First-principles data

We ran PBEsol on Ga2AlN3 (C222) and found that its energy relative to the C2221 order is 0.514 meV/atom. When AuAlSe2 (Ibam) is calculated with r²SCAN and r²SCAN+rVV10, the static permittivity is 8.2. When Pt (100) on a SnO (001) substrate is calculated with r²SCAN+rVV10, the shortest distance across is 2.76 Å and the interface dipole is 1.55 eV. We ran r2SCAN on La5Ni2Zn (I4/mcm) and found that its elastic constant (C11) is 47.5 GPa, its elastic constant (C12) is 46.0 GPa, its elastic constant (C13) is 30.1 GPa, its elastic constant (C33) is 55.0 GPa, its elastic constant (C44) is 10.7 GPa and its elastic constant (C66) is 9.0 GPa. We ran r2SCAN on NiPd2Cu3 (P4/mmm) and found that its field gradient Vzz (Ni) is -7.95 ×10²¹ V/m², its field gradient's asymmetry (Ni) is 0.00, its quadrupole coupling size (Ni) is 31.1 MHz, its highest NQR line (Ni) is 15.6 MHz, its field gradient Vzz (Pd) is 0.85 ×10²¹ V/m² and its field gradient's asymmetry (Pd) is 0.00. We ran r2SCAN on Ba2Sc2O5 (Ima2) and found that its refractive indices for light polarised (along a) is 2.002, its refractive indices for light polarised (along b) is 1.988 and its refractive indices for light polarised (along c) is 1.993. When V4Mo3Ru (Pmmm) is calculated with r2SCAN, the absorption of a small sphere in water (400 to 700 nm) is 9.3 μm²/μm³ and the absorption of a small sphere in water (700 to 1350 nm) is 3.5 μm²/μm³. When Ti4Pt4PbSi3 (I-42m) (on the lattice of Ti4Pt4GeSi3) is calculated with HSE06, the calculated band gap is 1.55 eV. We ran r2SCAN on Th2CF2 (P-3m1) and found that its states at Fermi level with spin-orbit coupling is 0.28 per eV per atom. When Sr2ScGaS5 (Cmc2_1) is calculated with r2SCAN, the static permittivity is 13.5. When skutterudite EuRu4Sb12 is calculated with r2SCAN, the energy of formation is -0.36 eV/atom. When a Mg-for-La substitution (MgLa) in LaSiBO5 (P3_1) is calculated with DD-RSH-CAM (remark: further charges may be stable), the transition level above valence band (0/-1) is 2.13 eV and the transition level below conduction band (0/-1) is 7.04 eV. We ran r2SCAN on V3Mo2Ru (P4/mmm) and found that its mean interband ε2 from 800 to 2500 nm is 47. When Sc2CH2 (P-3m1) is calculated with r2SCAN, the permittivity at 633 nm (ε1) is 11 and the permittivity at 633 nm (ε2) is 8.4. When LaTi2O5 (Pmmn) is calculated with r²SCAN+U, the quadrupole coupling size (Ti) is 29.1 MHz and the highest NQR line (Ti) is 6.10 MHz. We ran HSE06 with spin–orbit coupling on Ag6SeSF2 (P1) and found that its undoped Seebeck coefficient (900 K) is -279 μV/K. We ran r²SCAN with HSE06 band edges on interstitial H in SrTe3O8 (P42/m) (in the growth that favours it most) (remark: further charges may be stable) and found that its formation energy with Fermi level in mid gap is 0.57 eV. When Sc2TiZn3 (P4/mmm) is calculated with r2SCAN, the mean spins with what they induce (Ti) is 1.23 μB. We ran r²SCAN+rVV10 on BaLaAs2Se6 (P2_1/c) and found that its energy of formation is -1.20 eV/atom. We ran r2SCAN on CaMg9Rh2 (I4_1/amd) and found that its states at the Fermi level per eV per atom of its element (Ca 3d) is 0.60 and its states at the Fermi level per eV per atom of its element (Rh 4d) is 0.41. When Pt3InSb (P-6m2) is calculated with MACE-MPA-0 (machine-learned potential) (remark: doubtful: the cell is unstable against strain in DFT), the elastic constant C11 is 147.5 GPa, the elastic constant C12 is 181.5 GPa, the elastic constant C13 is 98.46 GPa, the elastic constant C33 is 234.7 GPa and the elastic constant C44 is 25.43 GPa. We ran r2SCAN on BaPt4Sn12 (Im-3) and found that its interband ε2 (3 eV) is 16 and its interband ε2 (5 eV) is 6.3. We ran r2SCAN on Ba2TaMoN5 (Cmc2_1) (300 K) and found that its cubic forces at classical thermal displacements percent of harmonic is 15, its four phonon percent of heat carrying phonons scattering is 7 and its tunnelling percent of conductivity is 8. We ran r2SCAN on ZrNi5Si2 (Immm) and found that its states at the Fermi level is 0.63 per eV per atom. When a disordered solid solution of Cu2Hg0.25Mn0.75GeS4 (Pmn2_1) is calculated with r2SCAN, the mixing energy is 1.3 meV/atom, the interaction parameter is 0.057 eV per shared site, the net spin moment is 0.00 μB/atom, the density is 4.53 g/cm³ and the volume above Vegard's law is 0.0 %. When NaSr3TaO6 (01-12) (R-3c) (terminated by half a plane of NaSr over O, from the bulk band edges) is calculated with r2SCAN, the surface ionization energy is 3.22 eV. When a F-for-O substitution (FO) in Rb2In2(Te4O10)(TeO3)2 (P-1) (on the 2i (0.27, 0.89, 0.15) site) is calculated with r²SCAN with HSE06 band edges (remark: further charges may be stable), the zero phonon line (hole capture at charge -1) is 3.11 eV, the relaxation energy (hole capture at charge -1) is 1.04 eV, the mean phonon energy (hole capture at charge -1) is 44 meV, the lower bound on the Huang Rhys factor (hole capture at charge -1) is 23.8, the classical barrier to nonradiative capture (hole capture at charge -1) is 1.03 eV and the emission peak if radiative (hole capture at charge -1) is 2.07 eV. When SrEuAu2P2 (P-3m1) is calculated with r2SCAN, the calculated band gap with spin-orbit coupling is 0.00 eV. When Ti at an interstitial site (Ti_{i}) in α-antimony telluride (Δμ at the growth limit of lowest defect ΔHf) is calculated with r²SCAN+rVV10 with HSE06 band edges (remark: further charges may be stable), the formation energy with Fermi level at valence band top (charge +4) is 1.68 eV, the formation energy with Fermi level at valence band top (charge +3) is 1.48 eV, the formation energy with Fermi level at valence band top (charge +2) is 1.60 eV and the formation energy with Fermi level at valence band top (charge +1) is 2.01 eV. When a film of Ho on InGaP2 (001) is calculated with r2SCAN, the interface energy is -3.76 J/m². When Ba2Ca2BiPO (I4mm) is calculated with r²SCAN+rVV10, the energy of formation is -1.85 eV/atom. We ran r2SCAN on MnPdTiSe4 (Cm) (remark: metallic, and in good metals electrons carry most of the heat) and found that its bulk over shear modulus is 2.53, its longitudinal sound speed is 3.88 km/s, its transverse sound speed is 1.97 km/s, its mean sound speed is 2.21 km/s, its Debye temperature is 242 K and its minimum lattice thermal conductivity is 0.59 W/(m K).